Formula & Symmetry & Functional & ρλ figure of merit along the worst transport axis [×10⁻¹⁶ Ω m²] \\
\hline
NiNb$_{4}$B & P4/mcc, #124 & r²SCAN & 27.6 \\